First-principles data

- Sc2IrAg in Fm-3m: r²SCAN states at the Fermi level 0.52 per eV per atom
- C2Ge2NbTa3 in P3m1: r²SCAN states at the Fermi level 0.30 per eV per atom
- lanthanum gold indium silicide La2Au4InSi3 in P-4m2: r²SCAN states at the Fermi level 0.33 per eV per atom
- intermetallic TiFe4Al in F-43m: r²SCAN states at the Fermi level 0.40 per eV per atom